GaIrRhMn (F-43m) / r²SCAN / CIELAB lightness L* 76 / a* 0.00 / color parameter b* 1 / CIELAB chroma 1
Ta2Ti2C3 (C2/m) / r²SCAN / CIELAB lightness L* 75 / a* -1 / color parameter b* 3 / CIELAB chroma 3
Ir2RhNb3 (P4/mmm) / r²SCAN / CIELAB lightness L* 81 / a* -2 / color parameter b* -3 / CIELAB chroma 3
Mn2NbGa (Fm-3m) / r²SCAN / CIELAB lightness L* 75 / a* 4 / color parameter b* -1 / CIELAB chroma 4
IrCoCrMo (Pmmm) / r²SCAN / CIELAB lightness L* 85 / a* -1 / color parameter b* 0.00 / CIELAB chroma 1
Pt4La3Ge2 (C2/m) / r²SCAN / CIELAB lightness L* 73 / a* 10 / color parameter b* 6 / CIELAB chroma 12
GaAg (R-3m) / r²SCAN / CIELAB lightness L* 91 / a* 1 / color parameter b* 1 / CIELAB chroma 1
Ca3Pd2Au4 (C2/m) / r²SCAN / CIELAB lightness L* 76 / a* 2 / color parameter b* 2 / CIELAB chroma 3
AlZn3Nb2 (R-3m) / r²SCAN / CIELAB lightness L* 76 / a* 0.00 / color parameter b* 0.00 / CIELAB chroma 1
Nb2Ta8Zr (C2/m) / r²SCAN / CIELAB lightness L* 72 / a* 10 / color parameter b* -1 / CIELAB chroma 10
AlZn2Pd8 (C2/m) / r²SCAN / CIELAB lightness L* 82 / a* 1 / color parameter b* 4 / CIELAB chroma 4
Sc6Sn2CN (P4/mmm) / r²SCAN / CIELAB lightness L* 69 / a* -4 / color parameter b* 1 / CIELAB chroma 4
GaY4CTe (Cmcm) / r²SCAN / CIELAB lightness L* 72 / a* 3 / color parameter b* 8 / CIELAB chroma 8
ThCrB4 (Pbam) / r²SCAN / CIELAB lightness L* 72 / a* -1 / color parameter b* 3 / CIELAB chroma 3
Sn2InCu (R3m) / r²SCAN / CIELAB lightness L* 89 / a* 3 / color parameter b* -2 / CIELAB chroma 3
Mo3VTi (Cmcm) / r²SCAN / CIELAB lightness L* 83 / a* 0.00 / color parameter b* 2 / CIELAB chroma 2